SnBi3Sb6 (R-3m) was studied in r2SCAN+rVV10, where its volume of the conventional unit cell (hexagonal axes, Z = 6) equals 1966 Å³.